First-principles data

PET-OMAD-S (machine-learned potential) gives NbTaC (P3m1) a volume of the unit cell of 41.13 Å³ and a number of formula units Z of 1. SevenNet-0 (machine-learned potential) predicts that cubic lead zirconate (Pm3̄m) has a unit-cell volume (Z = 1) of 74.55 Å³. SCAN+rVV10 gives Sn₇Ge (I4̄2m) a unit-cell volume of 417.7 Å³ and a number of formula units Z of 2. DFT (r2SCAN) predicts that GaNiLa₂Si₂ (Imm2) has a volume of the conventional unit cell of 258.4 Å³ and a number of atoms in the cell of 12. DFT (r2SCAN) gives Fe₄LuSi₂ (Cmmm) a unit cell volume (Z = 2) of 199.4 Å³ and a volume per atom of 14.24 Å³. DFT (r2SCAN) predicts that WMgSrRaO₆ (F4̄3m) has a cell volume V of 529.2 Å³ and a number of atoms in the cell of 40. r2SCAN+rVV10 predicts that Cu3SF (P-1) has a cell volume V of 1072 Å³ and a number of formula units Z of 16. DFT (LDA) gives GaZnIr₂ (Fm3̄m) a unit cell volume of 212.8 Å³ and a number of formula units Z of 4. DFT (r2SCAN) gives BaSr2S3 (Immm) a unit cell volume (Z = 2) of 353.7 Å³. Stillinger-Weber (force field) predicts that Zn₂SSe (P3m1) has a cell volume V of 85.65 Å³ and a number of formula units Z of 1. CHGNet 0.3.0 (machine-learned potential) predicts that SnSiO₄ (P4̄2₁m) has a volume of the unit cell of 121.8 Å³, a number of atoms in the cell of 12 and a volume per atom of 10.15 Å³. r2SCAN+rVV10 gives GeAsP (P1) a cell volume V (6 atoms) of 146.6 Å³ and a volume per atom of 24.43 Å³.